rock salt calcium sulfide (space group Fm-3m), +2.4% (001) biaxial strain, out-of-plane dimension fixed
functional: DFT (PBEsol)
strain energy Es: 11.83 meV per atom
mean in-plane stress σ∥ (positive = tensile): 3.323 GPa

TiSiC2 (space group P-4m2), ε_biax = -3% in the (110) plane
functional: DFT-LDA
strain energy Es: 16.36 meV per atom
mean in-plane stress σ∥ (positive = tensile): -7.906 GPa